DFT results

[hybrid DFT (HSE06)] pyrite-type OsTe₂: calculated band-gap energy = 0.5 eV
[hybrid DFT (HSE06)] orthorhombic CdZn₂SSe₂ [C222]: calculated band-gap energy = 1.3 eV
[hybrid DFT (HSE06)] La4In5S13 [Pbam]: calculated band-gap energy = 0.0 eV
[hybrid DFT (HSE06)] triclinic C₆H₇N₃OS [P1̄]: calculated band-gap energy = 3.1 eV